crystal; symmetry; functional; result; lab value
FeCo14Ge; P4/mmm; r²SCAN; "E above hull 67 meV per atom; cohesive energy (E_coh) 4.65 eV atom⁻¹; total density of states (TDOS) at E_F 0.67 per eV per atom; γ_bare 25.3 mJ/(mol K²); theoretical density 8.95 g/cm^3"; -
InGa2NAs2; Cm; PBEsol; "lowest optical-branch frequency at the BZ center (negative for an imaginary mode) 53.94 cm⁻¹; mean linear thermal expansivity at room temperature 6.372 ×10⁻⁶ K⁻¹; heat-capacity-weighted average of the mode Grüneisen parameters at room temperature 0.823; molar heat capacity at constant pressure and 300 K 135.42 J/(mol K); S_298.15 187.44 J/(mol K)"; -
BaZn2 intermetallic; Imma; r²SCAN; "E above hull 26 meV per atom; cohesive energy (E_coh) 1.86 eV atom⁻¹; total density of states (TDOS) at E_F 0.54 per eV per atom; γ_bare 3.81 mJ/(mol K²); theoretical density 5.76 g/cm^3"; -
TiCu2; Cmcm; PBEsol+DMFT; electronic specific heat coefficient 3.870 mJ/(mol K²); -
BeFe2Si; P4/mmm; PBEsol+DMFT; electronic specific heat coefficient 15.760 mJ/(mol K²); -
C20H20AsF6O4S8; P-1; r2SCAN+rVV10; "E above hull 249 meV per atom; cohesive energy (E_coh) 4.53 eV atom⁻¹; total density of states (TDOS) at E_F 0.06 per eV per atom; γ_bare 8.3 mJ/(mol K²); theoretical density 1.98 g/cm^3"; -
TcCl3; R-3m; r2SCAN+rVV10; "constant-volume heat capacity at 50 K 22.4 J/(mol K); constant-volume heat capacity at 100 K 52.4 J/(mol K); constant-volume heat capacity at 200 K 80.8 J/(mol K); constant-volume heat capacity at 298 K 90.4 J/(mol K); constant-volume heat capacity at 600 K 97.2 J/(mol K); constant-volume heat capacity at 1000 K 98.8 J/(mol K)"; -
vanadium carbide (V2C); Pbcn; r²SCAN; "λ_ep 0.31; proportion of the total e-ph coupling strength λ carried by the three lowest-lying branches 23 %; superconducting T_c 0.00 K; superconducting Tc from anisotropic theory 0.00 K; Sommerfeld constant γ including the electron-phonon factor (1 + λ) 4.3 mJ/(K² mol of formula units); D(E_F) including both spins 0.46 per eV per atom"; VC0.5 (alloy, orthorhombic, Pbcn): Sommerfeld coefficient = 2.27 mJ/(mol K²)
Sr2PtZnN; P21/m; r²SCAN; "E above hull 74 meV per atom; cohesive energy (E_coh) 3.81 eV atom⁻¹; total density of states (TDOS) at E_F 0.36 per eV per atom; γ_bare 4.30 mJ/(mol K²); theoretical density 6.73 g/cm^3; ΔE_f with SOC -0.681 eV atom⁻¹"; -
CuZn intermetallic; -; r²SCAN; "relative formation volume -3.83 %; heat of formation -20.86 kJ/mol; energy above the convex hull of competing phases -1.36 kJ/mol; Young's modulus E 101.100 GPa; inverse volume compressibility 134.5 GPa; shear modulus G 36.8 GPa"; -
Y5CoAg4; P4/mmm; PBEsol+DMFT; electronic specific heat coefficient 31.39 mJ/(mol K²); -
LaAl7 intermetallic; Fm-3m; r²SCAN; "E above hull 275 meV per atom; cohesive energy (E_coh) 3.60 eV atom⁻¹; total density of states (TDOS) at E_F 0.63 per eV per atom; γ_bare 11.76 mJ/(mol K²); theoretical density 3.54 g/cm^3"; -